Task: estimate the HSE06 result for Ba3Zn2As2P2 (C2/m).
Answer: calculated Eg 0.0 eV

Q: What does r2SCAN give for Ti4TaIr3 (Im-3m)?
A: The ρ_calc is 12.98 g/cm³, the decomposition energy ΔEd (compound minus competing phases) is 21 meV/atom, the cohesive energy is 6.79 eV atom⁻¹ and the total density of states (TDOS) at EF is 0.44 per eV per atom.

Q: What does r2SCAN give for amorphous Fe–Ga–P alloy (74 at.% Fe, 5 at.% Ga and 21 at.% P) (remark: a learned potential made the glass)?
A: The density d is 7.12 g/cm³.

Task: estimate the r2SCAN result for In2Ta2NbS6 (R32).
Answer: magnitude of CQ(Ta) 564 MHz, highest pure quadrupole resonance frequency of tantalum 121 MHz, Vzz(Nb) -3.30 ×10²¹ V/m², asymmetry parameter of the electric field gradient at Nb 0.00, magnitude of CQ(Nb) 25.5 MHz and highest pure quadrupole resonance frequency of niobium 4.25 MHz

Q: What does r2SCAN give for Cs2PdN4O12 (P21/c)?
A: The calculated Eg is 2.4 eV.

Task: estimate the r2SCAN+rVV10 result for AuTeBr8 (P-1).
Answer: band center ε_4p − E_VBM of occupied Br states -1.89 eV

Q: What does r2SCAN+rVV10 give for BiGaO2 (P-1)?
A: The formation enthalpy is -1.6 eV atom⁻¹.

Q: What does PBEsol give for vanadium(III) fluoride (Pm-3m) (collinear uudd ordering)?
A: The average nearest-neighbor distance ⟨dNN⟩ is 1.918 Å.

Q: What does r2SCAN give for the 119Sn Mössbauer spectrum of La3Mg2Au3Sn (Amm2)?
A: The δ(Sn) relative to CaSnO3 or SnO2 is 1.91 mm/s, the tin quadrupole splitting Δ is -0.99 mm/s, the Vzz(Sn) is 11.8 ×10²¹ V/m² and the asymmetry parameter of the electric field gradient at Sn is 0.21.

Task: estimate the r2SCAN+rVV10 result for Ca2KRbAs2 (P4mm).
Answer: E_above_hull 2 meV/atom, cohesive energy 3.09 eV atom⁻¹ and ρ_calc 2.92 g/cm³

Task: estimate the r2SCAN result for Al4GaCu3Sr2 (P-4m2).
Answer: Vzz(Sr) 2.47 ×10²¹ V/m², asymmetry parameter of the electric field gradient at Sr 0.63, magnitude of CQ(Sr) 18.2 MHz, highest pure quadrupole resonance frequency of strontium 2.94 MHz, Vzz(Ga) -4.46 ×10²¹ V/m² and asymmetry parameter of the electric field gradient at Ga 0.00

Q: What does r2SCAN give for Fe3Ni4Rh (Pmma)?
A: The μ_Rh is 0.79 μB.

Task: estimate the r2SCAN+rVV10 shifted to the HSE06 gap result for C20H30MnN16O4S2 (P-1).
Answer: refractive index at 589 nm approximately along c* 1.59, RI at 589 nm (vibration direction 8° from b) 1.63 and n (λ = 589 nm, E at 28° to a) 1.80

Q: What does r2SCAN give for Al5V2 (P4/mbm)?
A: The V-3d N(EF) per eV per V atom is 0.52 and the Al-3p N(EF) per eV per Al atom is 0.17.

Task: estimate the r2SCAN result for Mo12Zn11CuO48 (P1).
Answer: cell volume per atom 14 Å³ per atom

Task: estimate the r2SCAN+rVV10 result for rhombohedral InSe(0001) with an Ag2SeO4(001) overlayer.
Answer: work of separation per unit area 0.34 J/m², smallest cross-interface atomic separation 2.93 Å and interface dipole 0.73 eV

Q: What does r2SCAN+rVV10 give for MgSrSe2 (R-3m) (for T = 300 K)?
A: The lattice thermal conductivity is 3.8 W/mK, the isotope-pure lattice thermal conductivity (LTC) is 3.9 W/mK, the lattice thermal conductivity at a crystallite size of 100 nm is 3.0 W/mK, the lattice thermal diffusivity is 2.4 mm²/s, the isochoric heat capacity Cv is 1.58 MJ/(m³ K) and the heat-capacity-weighted relative anharmonic linewidth (% of phonon frequency) is 2.7.

Q: What does r2SCAN+rVV10 give for IrNiSr2 (R3m)?
A: The absolute local spin moment on Ni including SOC is 0.19 μB.

Task: estimate the r2SCAN+rVV10 result for CaO(100) with a BaSrTi2O6(110) [perovskite (100)] overlayer.
Answer: smallest cross-interface atomic separation 1.87 Å

Task: estimate the r2SCAN+DMFT at 600 K with a fixed double counting, paramagnetic result for Al2RhMn (I4/mmm) (double counting: fixed, bands: r2scan, kelvin: 600).
Answer: calculated paramagnetic-phase band gap from dynamical mean-field theory 0.0 eV, largest long-lived local moment of the paramagnet along a single axis from dynamical mean-field theory 1.70 μB and largest unscreened (instantaneous) local moment along one axis within DMFT 2.31 μB

Q: What does r2SCAN give for BaBe2As2 (I4/mmm)?
A: The electron effective mass for density of states calculations is 0.73 m_0, the effective density of states in the conduction band at room temperature is 1.6e+19 cm^-3, the gap to the next-higher conduction band is 0.31 eV, the effective mass (holes) is 0.34 m_0, the density-of-states mass md* for holes is 0.82 m_0 and the VB effective density of states at room temperature is 1.9e+19 cm^-3.

Task: estimate the r2SCAN result for Sc5CaSe6 (C2/m).
Answer: absorption cross section per particle volume (C_abs/V) for a small sphere immersed in water, 400 to 700 nm 27 μm²/μm³ and absorption cross section per particle volume (C_abs/V) for a small sphere immersed in water, 700 to 1350 nm 18 μm²/μm³

Task: estimate the LDA result for OsFrF6 (R-3m).
Answer: maximum local spin moment 2.118 μB

Q: What does r2SCAN give for ScCuSe2 (P2/m)?
A: The [10−1] hole mass is 0.39 m_0, the hole effective mass at 3° from [101] is 0.51 m_0 and the hole effective mass along the b axis is 1.0 m_0.

Q: What does r2SCAN with spin–orbit coupling give for holes in InGa3N4 (Cm)?
A: The Seebeck coefficient at 600 K and a carrier concentration of 1e+18 cm⁻³ is 667 μV/K, the Seebeck coefficient at 600 K and a carrier concentration of 1e+19 cm⁻³ is 470 μV/K, the Seebeck coefficient at 600 K and a carrier concentration of 1e+20 cm⁻³ is 284 μV/K and the Seebeck coefficient at 600 K and a carrier concentration of 1e+21 cm⁻³ is 144 μV/K.

Task: estimate the r2SCAN result for Sr2B2O5 (P21/c) (at 600 K).
Answer: third- to second-order force ratio F3/F2 in percent at classical thermal displacements 20, percentage contribution of four-phonon processes to the scattering of heat-carrying phonons 25 and percentage of lattice thermal conductivity from wave-like tunnelling 39

Q: What does r2SCAN+rVV10 give for Se5S(02-1) surface (P1)?
A: The surface energy σ is 0.2 J/m².

Q: What does r2SCAN+U give for NiCu2GeO4 (P2/m)?
A: The magnitude of CQ(Ge) is 40.8 MHz and the highest pure quadrupole resonance frequency of germanium is 6.64 MHz.

Task: estimate the r2SCAN result for Zn3AuPd6 (P21/m).
Answer: dNN(Pd–Zn) 2.55 Å, shortest Pd–Pd bond length 2.69 Å and dNN(Pd–Au) 2.78 Å

Q: What does r2SCAN+rVV10 give for WTe2 on WSTe?
A: The interlayer binding energy per unit area is 17.76 meV/Å², the interlayer spacing is 3.94 Å and the interface dipole is 0.046 eV.

Q: What does r2SCAN+rVV10 give for TiS3(10-1) with a NbRh3(110) overlayer?
A: The smallest cross-interface atomic separation is 2.34 Å and the interface dipole is -0.78 eV.

Task: estimate the HSE06 result for AcBa2SbO6 (R-3).
Answer: calculated Eg 5.4 eV